NaSr<sub>2</sub>IrO<sub>6</sub> (P2<sub>1</sub>/c, no. 14) | DFT-HSE06 | maximum absolute local magnetic moment on Ir (atomic-sphere integration) 0.80 μB | maximum absolute local magnetic moment on O (atomic-sphere integration) 0.20 μB
quadruple perovskite SrCu<sub>3</sub>Fe<sub>4</sub>O<sub>12</sub> | DFT-HSE06 | maximum absolute local magnetic moment on Fe (atomic-sphere integration) 3.91 μB | maximum absolute local magnetic moment on O (atomic-sphere integration) 0.10 μB
Rb<sub>2</sub>NiOsO<sub>6</sub> (P-3m1, no. 164) | DFT-HSE06 | maximum absolute local magnetic moment on Ni (atomic-sphere integration) 1.61 μB
Fe2InBr6Cl2 (P1) | DFT-HSE06 | maximum absolute local magnetic moment on Fe (atomic-sphere integration) 3.83 μB | maximum absolute local magnetic moment on Cl (atomic-sphere integration) 0.23 μB | maximum absolute local magnetic moment on Br (atomic-sphere integration) 0.10 μB
Ba<sub>8</sub>Fe<sub>8</sub>O<sub>21</sub> (P1, no. 1) | DFT-HSE06 | maximum absolute local magnetic moment on Fe (atomic-sphere integration) 3.94 μB | maximum absolute local magnetic moment on O (atomic-sphere integration) 0.25 μB
Ca2MnIrO6 (P21/m) | DFT-HSE06 | maximum absolute local magnetic moment on Mn (atomic-sphere integration) 3.34 μB | maximum absolute local magnetic moment on Ir (atomic-sphere integration) 0.82 μB | maximum absolute local magnetic moment on O (atomic-sphere integration) 0.21 μB
MnTeCl<sub>6</sub> (C2/m, no. 12) | DFT-HSE06 | maximum absolute local magnetic moment on Mn (atomic-sphere integration) 4.50 μB
MnScCl<sub>5</sub> (C2/c, no. 15) | DFT-HSE06 | maximum absolute local magnetic moment on Mn (atomic-sphere integration) 4.36 μB
Ba<sub>3</sub>Cu<sub>2</sub>HgO<sub>6</sub> (P4/mmm, no. 123) | DFT-HSE06 | maximum absolute local magnetic moment on Cu (atomic-sphere integration) 0.65 μB
NiP4O11 (P21/c) | DFT-HSE06 | maximum absolute local magnetic moment on Ni (atomic-sphere integration) 1.77 μB
C<sub>2</sub>H<sub>14</sub>F<sub>4</sub>N<sub>2</sub>O<sub>2</sub>V (P-1, no. 2) | DFT-HSE06 | maximum absolute local magnetic moment on V (atomic-sphere integration) 0.73 μB | maximum absolute local magnetic moment on O (atomic-sphere integration) 0.11 μB
C<sub>22</sub>H<sub>16</sub>Cl<sub>2</sub>CuN<sub>8</sub>O<sub>8</sub> (P-1, no. 2) | DFT-HSE06 | maximum absolute local magnetic moment on Cu (atomic-sphere integration) 0.73 μB
Rb<sub>2</sub>PtAs (Cmcm, no. 63) | DFT-HSE06 | maximum absolute local magnetic moment on Pt (atomic-sphere integration) 0.16 μB | maximum absolute local magnetic moment on As (atomic-sphere integration) 0.12 μB
Ag7BiF12 (R-3) | DFT-HSE06 | maximum absolute local magnetic moment on Ag (atomic-sphere integration) 0.21 μB | maximum absolute local magnetic moment on F (atomic-sphere integration) 0.10 μB
PbBi<sub>2</sub>NpO<sub>8</sub> (Cmmm, no. 65) | DFT-HSE06 | maximum absolute local magnetic moment on O (atomic-sphere integration) 0.26 μB
RbFe(SO<sub>4</sub>)<sub>2</sub> (C2/m, no. 12) | DFT-HSE06 | maximum absolute local magnetic moment on Fe (atomic-sphere integration) 4.09 μB
MnFe<sub>2</sub>Ti<sub>3</sub>(PO<sub>4</sub>)<sub>6</sub> (P1, no. 1) | DFT-HSE06 | maximum absolute local magnetic moment on Mn (atomic-sphere integration) 4.14 μB | maximum absolute local magnetic moment on Fe (atomic-sphere integration) 3.56 μB
Li<sub>4</sub>MnFe<sub>3</sub>(BO<sub>3</sub>)<sub>4</sub> (P1, no. 1) | DFT-HSE06 | maximum absolute local magnetic moment on Mn (atomic-sphere integration) 4.13 μB | maximum absolute local magnetic moment on Fe (atomic-sphere integration) 3.37 μB
AuV<sub>2</sub>O<sub>6</sub> (P-1, no. 2) | DFT-HSE06 | maximum absolute local magnetic moment on Au (atomic-sphere integration) 0.45 μB
W<sub>2</sub>NCl<sub>8</sub> (P-1, no. 2) | DFT-HSE06 | maximum absolute local magnetic moment on W (atomic-sphere integration) 0.22 μB | maximum absolute local magnetic moment on N (atomic-sphere integration) 0.14 μB
YFeCoSi<sub>2</sub> (I-4m2, no. 119) | DFT-HSE06 | maximum absolute local magnetic moment on Fe (atomic-sphere integration) 2.02 μB | maximum absolute local magnetic moment on Co (atomic-sphere integration) 1.44 μB
Y2CrRuO7 (Imma) | DFT-HSE06 | maximum absolute local magnetic moment on Cr (atomic-sphere integration) 2.42 μB | maximum absolute local magnetic moment on Ru (atomic-sphere integration) 1.66 μB | maximum absolute local magnetic moment on O (atomic-sphere integration) 0.13 μB
Cs<sub>2</sub>AgP<sub>2</sub>O<sub>7</sub> (Cc, no. 9) | DFT-HSE06 | maximum absolute local magnetic moment on Ag (atomic-sphere integration) 0.52 μB
C<sub>14</sub>H<sub>10</sub>CuN<sub>4</sub>O<sub>6</sub>S<sub>2</sub> (P-1, no. 2) | DFT-HSE06 | maximum absolute local magnetic moment on Cu (atomic-sphere integration) 0.78 μB